DFT (r2SCAN) run on LaHfNbO6 (P312) finished: K0 = 143 GPa